Computed values

[MEAM (force field)] VNi5 [No. 65], -3% uniaxial strain along [001] (remark: doubtful: it relaxed to a cell whose proportions differ from the given one's by over 8%): strain energy = 12.62 meV atom⁻¹, uniaxial tensile stress (negative in compression) = -11.65 GPa